First-principles data

r²SCAN-L gives NaFeP (No. 129) a volume of the conventional unit cell (6 atoms) of 94.44 Å³ and a volume per atom of 15.74 Å³.

DFT-PBEsol predicts that Cu$_7$Au (No. 187) has a unit cell volume of 97.37 Å³ and a number of atoms in the cell of 8.

DFT-PBEsol gives In4HfGeSi2O14 (Cm) a volume of the unit cell of 570.6 Å³ and a number of formula units Z of 2.

HSE06+D3 predicts that In2AsP (I-42d) has a unit cell volume (16 atoms) of 415.8 Å³.

DFT-r2SCAN gives MgCo$_3$O$_4$ (No. 38) (remark: not the ground state) a cell volume (Z = 2) of 196.6 Å³.

PBE+U gives EuRe$_6$Fe$_6$ (No. 71) a volume of the unit cell (26 atoms) of 390.5 Å³ and a volume per atom of 15.02 Å³.

MACE-MPA-0 (machine-learned potential) gives B4PN3 (Cm) a conventional cell volume of 119.8 Å³ and a number of atoms in the cell of 16.

DFT-PBEsol predicts that Ba$_2$ZnP$_2$ (No. 72) has a unit-cell volume (Z = 4) of 550.4 Å³.

PET-OMAD-S (machine-learned potential) predicts that TaV$_3$Cu$_2$ (No. 2) has a cell volume of 158.8 Å³ and a number of formula units Z of 2.

DFT-r2SCAN gives TmMgScCS$_2$ (No. 156) a volume of the unit cell of 101.3 Å³ and a number of formula units Z of 1.

r²SCAN+rVV10 predicts that Rh$_3$SnBi (No. 187) has a unit cell volume (5 atoms) of 91.40 Å³.

DFT-PBEsol predicts that BiTe$_3$ (No. 160) has a volume of the unit cell (hexagonal axes, 12 atoms) of 377.7 Å³.